Ru<sub>2</sub>CSi [P2<sub>1</sub>, No. 4]
functional: PET-MAD-S 1.6 (machine-learned potential)
volume of the unit cell (8 atoms): 95.61 Å³

Li3NbS4 [I-43m]
functional: r2SCAN+rVV10
unit cell volume: 1081 Å³
number of formula units Z: 8

MnSb2O6 [P-31m]
functional: N12
volume of the unit cell: 106.7 Å³
number of atoms in the cell: 9
volume per atom: 11.86 Å³

Na<sub>3</sub>CsS<sub>2</sub> [P-4m2, No. 115]
functional: SevenNet-0 (machine-learned potential)
unit-cell volume: 179.4 Å³
number of atoms in the cell: 6

ZrBr2 [R-3]
functional: PBEsol
volume of the conventional unit cell (hexagonal axes, 54 atoms): 1449 Å³
volume per atom: 26.83 Å³

CdHgS2 [P3m1]
functional: r2SCAN+D3(BJ)
unit cell volume: 101.7 Å³
number of formula units Z: 1

RbTaO<sub>4</sub>H<sub>2</sub> [Ama2, No. 40]
functional: r2SCAN
volume of the conventional unit cell (32 atoms): 360.6 Å³

ZrS<sub>2</sub> [Pca2<sub>1</sub>, No. 29]
functional: PET-MAD-S 1.6 (machine-learned potential)
volume of the conventional unit cell (Z = 4): 242.9 Å³